Calculated properties

PBEsol predicts that MoWO4 [Cmmm] has a unit cell volume of 131.1 Å³, a number of formula units Z of 2 and a volume per atom of 10.92 Å³.